Computed values

TaMoZn4 (F-43m) was studied in r2SCAN, where its energy above hull equals 0.0 meV/atom, its cohesive energy equals 3.38 eV/atom, its states at Fermi level equals 0.40 per eV per atom, its unenhanced Sommerfeld coefficient equals 5.70 mJ/(mol K²), its density equals 10.59 g/cm³ and its formation energy with spin-orbit coupling equals -0.135 eV/atom.